crystal & space group & system & theory & mean distance from Ti to its 16 nearest neighbours [Å] \\
\hline
orthorhombic Co4ZrTiSi4 & No. 59 & (2,2) superlattice & DFT-r2SCAN & 2.922 \\